First-principles data

| crystal | space group | functional | cell volume V (20 atoms) [Å³] |
|---|---|---|---|
| AuCuPd2V6 | Amm2 | SevenNet-0 (machine-learned potential) | 277.7 |